DFT results

MgN$_{4}$Sr$_{3}$Ti (Pnna, orthorhombic); HSE06; calculated minimum vertical gap between the valence and conduction bands: 2.80 eV
Rb2NaCuCl6 (Fm-3m); HSE06; magnetic moment: 0.0 μ_B/atom
1T-HfS2 (P-3m1), sheet, 4 layers; r2SCAN+D3(BJ); cleavage energy E$_{cl}$: 0.3 J/m^2
O$_{6}$PtSi$_{2}$ (C2/m, monoclinic); r2SCAN+rVV10; density: 5.21 g/cm^3; energy relative to competing phases: 108 meV per atom; energy of cohesion: 5.80 eV per atom
AuCuGd (Imm2, orthorhombic); r2SCAN; density: 11.54 g/cm^3; energy relative to competing phases: 38 meV per atom; energy of cohesion: 4.34 eV per atom; density of states at the Fermi level: 0.56 per eV per atom
cubic double perovskite AlO$_{6}$SbSr$_{2}$; an optimally tuned hybrid (PBE-based); tuned short-range Hartree–Fock exchange fraction: 28.5 %; quadratic spread of the Wannier function used to tune the functional: 1.09 Å²
BaCs$_{4}$I$_{6}$ (P4/mmm, tetragonal); r2SCAN, of the electrons alone; birefringence Δn: 0.002; refractive index: 1.831
KScTe$_{2}$ (R-3m, rhombohedral); LAK; E$_{f}$: -1.4 eV per atom
AlRhRu$_{2}$ (P2/m, monoclinic), at 5 GPa; PBE; density of electronic states g(E) within roughly 0.2 eV on either side of the Fermi level: 1.080 states/eV per atom; average band velocity magnitude at E$_{F}$: 3.359 10⁵ m/s
Ga$_{3}$SbZr$_{2}$ (Pmma, orthorhombic); r2SCAN; density: 7.14 g/cm^3; energy of cohesion: 4.28 eV per atom; density of states at the Fermi level: 0.357 per eV per atom
BiLiS$_{2}$ (I4$_{1}$/amd, tetragonal); r2SCAN (remark: without LO-TO splitting); maximum zone-center phonon frequency (no LO-TO splitting): 221 cm-1
antifluorite diberyllium carbide, -1.6% biaxial strain in the (001) plane; PBEsol; polycrystalline longitudinal sound velocity: 14.91 km s⁻¹; transverse acoustic velocity v$_{T}$ in polycrystalline form: 9.975 km s⁻¹; Debye temperature Θ$_{D}$ from the average sound velocity: 1742 K